Simulation summary

With DFT-PBE, we obtain for trigonal AuCoCu [P3m1, No. 156] a unit cell volume (3 atoms) of 41.96 Å³.
Calculations on B1 cerium monosulfide with BEEF-vdW yield a unit cell volume of 196.8 Å³ and a number of atoms in the cell of 8.
Calculations on monoclinic CoIr3Si4 [Pm, No. 6] with DFT (LDA) yield a unit cell volume of 105.2 Å³ and a number of atoms in the cell of 8.
Calculations on orthorhombic Sb2SnSr2 [Cmc2_1, No. 36] with DFT-HSE06 yield a unit cell volume of 694.7 Å³, a number of formula units Z of 4 and a volume per atom of 34.73 Å³.
With DFT-r2SCAN, we obtain for cubic Nb6PtSb [Pm-3, No. 200] a unit cell volume (8 atoms) of 143.0 Å³.
Calculations on rhombohedral Mn3TeO6 (manganese orthotellurate) [R-3, No. 148] with DFT-r2SCAN yield a unit cell volume (hexagonal axes) of 721.8 Å³ and a number of formula units Z of 6.
Calculations on dyscrasite (Ag3Sb) [Pmm2, No. 25] with SevenNet-l3i5 (machine-learned potential) yield a unit cell volume of 81.34 Å³ and a number of formula units Z of 1.
Calculations on trigonal KNaO4S [P-3m1, No. 164] with DFT-r2SCAN yield a unit cell volume of 193.1 Å³ and a number of atoms in the cell of 14.
With PET-OMat-S (machine-learned potential), we obtain for orthorhombic Ge4La2LiNi [Amm2, No. 38] a unit cell volume of 321.7 Å³, a number of atoms in the cell of 16 and a volume per atom of 20.10 Å³.
Calculations on ZnBeO2 [P41212] with DFT-HSE06 yield a unit cell volume (16 atoms) of 149.1 Å³.
Calculations on monoclinic Cd3HgSe6Zn2 [Cm, No. 8] with PET-OMAD-S (machine-learned potential) yield a unit cell volume of 629.3 Å³ and a number of atoms in the cell of 24.
With DFT-r2SCAN, we obtain for monoclinic Mo3Si4Y2 [P2_1/c, No. 14] a unit cell volume (Z = 2) of 301.9 Å³ and a volume per atom of 16.77 Å³.
With r2SCAN+rVV10, we obtain for orthorhombic MgSb2 [Immm, No. 71] a unit cell volume of 310.3 Å³, a number of atoms in the cell of 12 and a volume per atom of 25.86 Å³.
Calculations on cubic AuNi [Pm-3m, No. 221] with PET-OMat-S (machine-learned potential) yield a unit cell volume (Z = 1) of 28.47 Å³.
Calculations on Mg2Rh2PdZn5 [P4/mbm] with DFT-r2SCAN yield a unit cell volume (Z = 2) of 308.4 Å³.
Calculations on NaClF2 [P63/mmc] with TM yield a unit cell volume (8 atoms) of 131.4 Å³.
Calculations on orthorhombic K3NbO4 [Pmn2_1, No. 31] with DFT-r2SCAN yield a unit cell volume (16 atoms) of 345.1 Å³.
With r2SCAN+U, we obtain for monoclinic O3Tl2V [P2_1/m, No. 11] a unit cell volume of 231.7 Å³ and a number of formula units Z of 2.
Calculations on Nd2Cu9Fe3P7 [P-6] with DFT-PBE yield a unit cell volume (21 atoms) of 299.2 Å³ and a volume per atom of 14.25 Å³.
With DFT-PBE, we obtain for orthorhombic ordered CuIn0.5Al1.5 [Fmm2, No. 42] a unit cell volume of 391.2 Å³ and a number of atoms in the cell of 24.
Calculations on Sn [P43212] with DFT-PBE yield a unit cell volume (12 atoms) of 380.6 Å³ and a volume per atom of 31.72 Å³.
Calculations on monoclinic Cd3S3TeZn [Pm, No. 6] with DFT-HSE06 yield a unit cell volume of 210.1 Å³, a number of formula units Z of 1 and a volume per atom of 26.26 Å³.
Calculations on hexagonal IrSiV [P-62m, No. 189] with OFR2 (remark: doubtful) yield a unit cell volume of 124.2 Å³ and a number of formula units Z of 3.
Calculations on RuRh [C2/m] with DFT-r2SCAN yield a unit cell volume (Z = 4) of 109.3 Å³.
With DFT-r2SCAN, we obtain for triclinic ClCuGdO6Se2 [P-1, No. 2] a unit cell volume of 676.7 Å³ and a number of formula units Z of 4.
With PET-OMat-S (machine-learned potential), we obtain for NiMoO3 [R-3] (remark: doubtful: it relaxed to a cell whose proportions differ from the given one's by over 8%) a unit cell volume (hexagonal axes, Z = 6) of 337.3 Å³ and a volume per atom of 11.24 Å³.
With PET-MAD-S 1.6+D3(BJ) (machine-learned potential), we obtain for trigonal AsBrTe [P3m1, No. 156] a unit cell volume of 86.77 Å³ and a number of atoms in the cell of 3.
Calculations on VPt2Al [Fm-3m] with PET-OMat-S (machine-learned potential) yield a unit cell volume (Z = 4) of 238.0 Å³ and a volume per atom of 14.88 Å³.
With PET-OMat-S (machine-learned potential), we obtain for tolovkite (IrSSb) a unit cell volume of 227.1 Å³ and a number of atoms in the cell of 12.
With r2SCAN+rVV10, we obtain for tetragonal BeCs3H5 [I4/mcm, No. 140] a unit cell volume (Z = 4) of 746.3 Å³.
Calculations on orthorhombic AsMg2PSr [Cmmm, No. 65] with DFT-HSE06 yield a unit cell volume (20 atoms) of 468.9 Å³.
Calculations on trigonal Co2NiSi6 [P-3m1, No. 164] with rSCAN yield a unit cell volume of 113.2 Å³, a number of formula units Z of 1 and a volume per atom of 12.58 Å³.